Formula & Symmetry & Functional & Depth of the highest occupied state below the vacuum level in an isolated layer [eV] & Areal magnetization of an isolated monolayer [μB per nm²] & Theoretical offset of the lowest direct gap above the band gap E$_g$ in a free-standing single layer [eV] & Theoretical ΔE$_g$ (free-standing 1L − bulk) [eV] \\
\hline
Ga2 Se5 & C2/m & rev-vdW-DF2 & 5.55 & 0 & 0.14 & 0.45 \\